Computed values

[r2SCAN] ErZnSn₂ (P4/nmm, No. 129): density of states at the Fermi energy = 0.38 per eV per atom
[r2SCAN+rVV10] C₁₈H₁₈ClFeN (P-1, No. 2): energy above the convex hull = 211 meV per atom, cohesive energy per atom = 4.93 eV per atom, volumetric mass density = 1.62 g/cm³
[r2SCAN] Zn(AsF6)F (Imma): volume per atom = 14.1 Å^3/atom
[HSE06] GaPoBr (P21/c), Br vacancy: ε(+1/0) − Ev = 1.26 eV, Ec − ε(+1/0) = 0.93 eV, ε(0/-1) − Ev = 1.27 eV, Ec − ε(0/-1) = 0.93 eV